DFT results

- cubic HfZn [Pm$\bar{3}$m]: r2SCAN, harmonic first phonon band gap edge ratio from r2SCAN (upper/lower, 1 when there is no gap) 1, E$_{ZPE}$ (r2SCAN) 24.9 meV per atom, r²SCAN-calculated S$_{vib}$ at 298 K 77.0 J/(mol K)
- tetragonal LaMg$_{2}$TaN$_{4}$ [I$\bar{4}$2m]: r2SCAN, harmonic first phonon band gap edge ratio from r2SCAN (upper/lower, 1 when there is no gap) 1.09, E$_{ZPE}$ (r2SCAN) 67.5 meV per atom, r²SCAN-calculated S$_{vib}$ at 298 K 157.6 J/(mol K)
- K3Pb5ThF17 (potassium lead thorium fluoride) [Pm, monoclinic], element: F: r2SCAN, harmonic first phonon band gap edge ratio from r2SCAN (upper/lower, 1 when there is no gap) 1.13, E$_{ZPE}$ (r2SCAN) 33.4 meV per atom, r²SCAN-calculated S$_{vib}$ at 298 K 887 J/(mol K), r2SCAN F phonon band center 221 cm-1, average force constant of the F atoms from the r2SCAN meta-GGA 63 N/m, RMS displacement of F along one axis at 0 K (r2SCAN) 0.0707 Å
- hexagonal ZrPt$_{4}$Ga$_{6}$ [P$\bar{6}$m2]: r2SCAN, harmonic first phonon band gap edge ratio from r2SCAN (upper/lower, 1 when there is no gap) 1, E$_{ZPE}$ (r2SCAN) 24.8 meV per atom, r²SCAN-calculated S$_{vib}$ at 298 K 440 J/(mol K)